B₆LaNi₁₂ (space group Cmc2₁) by r2SCAN → interband ε2 (0.5 eV) 84, interband ε2 (0.75 eV) 56, interband ε2 (1 eV) 42, interband ε2 (1.25 eV) 32, interband ε2 (1.5 eV) 25, interband ε2 (2 eV) 18
Ho₂InPd₂ (space group P4/mbm) by r2SCAN → interband ε2 (0.5 eV) 76, interband ε2 (0.75 eV) 67, interband ε2 (1 eV) 38, interband ε2 (1.25 eV) 23, interband ε2 (1.5 eV) 18, interband ε2 (2 eV) 14
CsGeTaS5 (space group P-1) by r2SCAN + spin-orbit coupling (remark: The undoped crystal's own electrons and holes change the coefficient by 10 μV/K or more up to 10¹⁸ per cm³ at 900 K, and the second set's often at heavier doping and lower temperature too. Those values hang on the gap, and on giving electrons and holes the same relaxation time. r2SCAN usually makes a gap too narrow. HSE06 gives these bands a gap of 1.70 eV) → undoped conductivity over relaxation time (600 K) 0.00010 ×10¹⁸ per Ω m s, undoped conductivity over relaxation time (900 K) 0.0090 ×10¹⁸ per Ω m s
AsPSiZn (space group Cc) by GW (G0W0@r2SCAN) → computed band gap 1.97 eV
RbCr(C2O4)2·2H2O (space group C2/m) by r2SCAN+U → mean phonon frequency (Rb) 72 cm-1, mean phonon frequency (Cr) 326 cm-1, mean phonon frequency (H) 1672 cm-1, mean phonon frequency (C) 949 cm-1, mean phonon frequency (O) 497 cm-1
BaEu₃Zn₂ (space group P4mm) by r2SCAN → lowest optical phonon at the zone centre (negative if imaginary) 33.72 cm⁻¹
Bi₂PdSr₆ (space group P6̄2m) by r2SCAN+rVV10 → net spin moment (with spin-orbit coupling) 0.57 μB per formula unit
F₅InKRb (space group Pmmm) by PBEsol (remark: doubtful) → hole mass (harmonic mean over directions) 3.935 m_e
CuLaSe₃Sr (space group P2₁/m) by PET-OMAD-S+D3(BJ) (machine-learned potential) → bulk modulus 50 GPa
TaVGe2Si2 (space group Amm2) by r2SCAN+SOC → computed band gap 0.00 eV
CoO₁₂P₃TiZn (space group R3c), T/K = 300 by r2SCAN+U → median free path (heat carriers) 16 nm, median speed (heat carriers) 3.6 km/s, median lifetime (heat carriers) 3.7 ps
CuPd₃Si₄Sr₂ (space group P4̄m2) by r2SCAN → states at the Fermi level 0.42 per eV per atom
C₆H₁₀O₅ (space group C2) by r2SCAN+rVV10 → bulk over shear modulus 1.89, longitudinal sound speed 4.07 km/s, transverse sound speed 2.27 km/s, mean sound speed 2.52 km/s, Debye temperature 378 K, minimum lattice thermal conductivity 1.2 W/(m K)
CaIn₂Zn (space group Cmcm) by r2SCAN → shear modulus 21.5 GPa, Young's modulus 56.3 GPa, Poisson ratio 0.31, density 5.89 g/cm³, hydrostatic bulk modulus 48.1 GPa, universal anisotropy index 1.9
junction between Hg₀.₆₂₅Cd₀.₃₇₅Se₀.₉₃₇₅Te₀.₀₆₂₅ and MgSe₁₋ₓTeₓ (x = 0.5625) on a (001) GaSb substrate by HSE06 + spin-orbit coupling → electron barrier from the first layer into the second 2.164 eV, hole barrier from the first layer into the second 0.414 eV, computed first layer's gap 0.236 eV, computed second layer's gap 2.814 eV
ordered Sr₀.₅Ca₀.₅PdAu₄ (space group Imm2) by PET-OMat-S (machine-learned potential) → transverse speed of sound in a polycrystal 1.593 km/s, elastic Debye temperature 193.6 K